Calculations on Ta3Ag [P4/mmm] with LDA yield a unit cell volume (4 atoms) of 67.97 Å³ and a volume per atom of 16.99 Å³.
Calculations on FeNi2Te4 [C2/m] with GGA-PBEsol yield a unit cell volume (Z = 2) of 268.2 Å³.
Calculations on Zr3WN6 (zirconium tungsten nitride) [Cmc21, orthorhombic] with r²SCAN yield a unit cell volume (40 atoms) of 500.0 Å³ and a volume per atom of 12.50 Å³.
Calculations on Zn2SbBF4 [P212121] with r2SCAN+rVV10 yield a unit-cell volume of 560.6 Å³, a number of atoms in the cell of 32 and a volume per atom of 17.52 Å³.
With r²SCAN, we obtain for YCoOsGe2 (yttrium cobalt osmium germanide) [I-4m2, tetragonal] a volume of the conventional unit cell (Z = 2) of 167.8 Å³ and a volume per atom of 16.78 Å³.
With r2SCAN+rVV10, we obtain for Pb2LuTaO6 (lead lutetium tantalum oxide) [I4, tetragonal] a volume of the unit cell (20 atoms) of 281.0 Å³ and a volume per atom of 14.05 Å³.
Calculations on Y2Ni12P7 (yttrium nickel phosphide) [P-6, hexagonal] with r²SCAN yield a cell volume V (21 atoms) of 256.4 Å³.
Calculations on ZnTiPt2 [Fm-3m] with LDA yield a conventional cell volume (Z = 4) of 229.3 Å³.
Calculations on NaMgP [P4/nmm] with r²SCAN yield a unit cell volume (Z = 2) of 126.9 Å³.
With GGA-PBEsol, we obtain for Co6Mn5Fe [C2/m] (remark: doubtful) a volume of the unit cell of 243.4 Å³ and a number of atoms in the cell of 24.
Calculations on the Zr-W compound ZrW [Cmmm, orthorhombic] with LDA yield a unit cell volume of 70.21 Å³ and a number of formula units Z of 2.
With SevenNet-0 (machine-learned potential), we obtain for RbNaHI [P4mm, tetragonal] a cell volume V (4 atoms) of 141.4 Å³.
Calculations on La4CoCl5 (lanthanum cobalt chloride) [C2/m, monoclinic] with r2SCAN+rVV10 yield a unit-cell volume of 514.2 Å³ and a number of atoms in the cell of 20.
Calculations on NaLi2TaO4 (sodium lithium tantalum oxide) [C2/m, monoclinic] with r2SCAN+D3(BJ)-ATM yield a unit-cell volume (16 atoms) of 166.3 Å³.
Calculations on CuO (copper oxide) [P42/mmc, tetragonal] with r²SCAN yield a volume of the unit cell of 42.94 Å³ and a number of formula units Z of 2.
With r²SCAN, we obtain for Zn3S2Cl2 [Cm, monoclinic] a cell volume V (Z = 4) of 633.1 Å³.